Calculated properties

At the DFT (PBEsol) level, HfSiC₂ [Pmm2, No. 25] shows a unit cell volume of 49.15 Å³ and a number of formula units Z of 1. At the DFT-LDA level, CsZn₄Bi₂As [P4/mmm, No. 123] shows a conventional cell volume (Z = 1) of 202.2 Å³ and a volume per atom of 25.28 Å³. According to PET-OMat-S (machine-learned potential), ZrNbMo₂Cr₄C₄ [I4mm, No. 107] has a cell volume V of 279.0 Å³ and a number of formula units Z of 2. At the PET-OMat-S (machine-learned potential) level, PtIn5 [I4/mcm] shows a conventional cell volume (24 atoms) of 578.6 Å³. According to HSEsol, rock-salt AgBr has a unit-cell volume (8 atoms) of 186.2 Å³. At the r2SCAN meta-GGA level, Ba2ReH7 [Fmm2] shows a cell volume (40 atoms) of 577.6 Å³. According to PET-MAD-S 1.6+D3(BJ) (machine-learned potential), InP has a volume of the unit cell of 202.8 Å³, a number of formula units Z of 4 and a volume per atom of 25.35 Å³. According to PET-MAD-S 1.6 (machine-learned potential), NbSiC₂ [R3m, No. 160] has a conventional cell volume (hexagonal axes) of 146.3 Å³ and a number of atoms in the cell of 12. According to r2SCAN meta-GGA, Y4Mg3Ir2 [P2/m] has a volume of the conventional unit cell of 225.2 Å³ and a number of formula units Z of 1. At the r2SCAN+rVV10 level, OF₂ [Pnma, No. 62] shows a cell volume V of 157.0 Å³ and a number of atoms in the cell of 12. At the DFT (PBEsol) level, AgTaCl₆ [R3̄, No. 148] shows a volume of the unit cell (hexagonal axes) of 579.4 Å³ and a number of formula units Z of 3. According to HSEsol, α-Bi₂O₃ [P2₁/c, No. 14] has a cell volume V (Z = 4) of 323.4 Å³. At the HSE06 hybrid DFT level, Hg₈N₄ICl₃ [P3̄m1, No. 164] shows a cell volume V of 433.4 Å³, a number of formula units Z of 1 and a volume per atom of 27.09 Å³. According to DFT (PBEsol), Mg4Ni3 [C2/m] has a cell volume (Z = 2) of 221.8 Å³. According to N12, Mg₄SSe₂Te [Ama2, No. 40] has a conventional cell volume of 842.4 Å³, a number of formula units Z of 4 and a volume per atom of 26.33 Å³. According to PET-OMat-S (machine-learned potential), WTeO₆ [P6/mmm, No. 191] has a unit-cell volume of 367.4 Å³ and a number of atoms in the cell of 24. At the MACE-MPA-0 (machine-learned potential) level, AuPdSnBi [P3m1, No. 156] shows a volume of the unit cell (Z = 1) of 93.93 Å³. At the DFT (PBEsol) level, CuCrS₂ [R3m, No. 160] shows a conventional cell volume (hexagonal axes, 12 atoms) of 183.7 Å³. At the rev-vdW-DF2 level, Sb2ScBiSe3Te3 [Pm] shows a volume of the conventional unit cell (Z = 2) of 594.2 Å³. According to DFT (PBEsol), CsInClBr [P4mm, No. 99] has a volume of the unit cell (4 atoms) of 126.8 Å³. At the DFT (PBEsol) level, Ca₂Cu₂Ga [C2/m, No. 12] shows a conventional cell volume (10 atoms) of 199.7 Å³. At the r2SCAN meta-GGA level, TaV₂ Laves phase [Fd3̄m, No. 227] shows a unit cell volume of 357.8 Å³ and a number of formula units Z of 8. At the HSEsol level, InO [I4/mmm, No. 139] shows a volume of the conventional unit cell (8 atoms) of 141.3 Å³. According to optB88-vdW, Sn₂CGe [P4̄m2, No. 115] has a unit-cell volume (4 atoms) of 92.41 Å³. According to r2SCAN meta-GGA, WMo [P4/nmm, No. 129] has a volume of the conventional unit cell of 126.2 Å³, a number of formula units Z of 4 and a volume per atom of 15.78 Å³. At the r2SCAN meta-GGA level, Tb₂MgGa₂ [P4/mbm, No. 127] shows a unit cell volume of 234.0 Å³ and a number of formula units Z of 2. At the r2SCAN+rVV10 level, CsNa2LaCl6 [R3] shows a unit cell volume (hexagonal axes, Z = 3) of 888.6 Å³. According to HSE06 hybrid DFT, TiTaAl₂ [Cmmm, No. 65] has a cell volume of 130.2 Å³, a number of atoms in the cell of 8 and a volume per atom of 16.28 Å³. At the DFT (PBEsol) level, Hf2AsTe2 [R-3m] shows a unit cell volume (hexagonal axes, 15 atoms) of 372.3 Å³. According to DFT (PBE), TaRuCN [P4/mmm, No. 123] has a unit cell volume of 42.16 Å³, a number of formula units Z of 1 and a volume per atom of 10.54 Å³. According to r2SCAN meta-GGA, ZrRu₃Al₂ [Cmmm, No. 65] has a conventional cell volume of 175.7 Å³ and a number of atoms in the cell of 12. At the r2SCAN meta-GGA level, CaBi2SiO6 [P42/mcm] shows a conventional cell volume (20 atoms) of 312.0 Å³.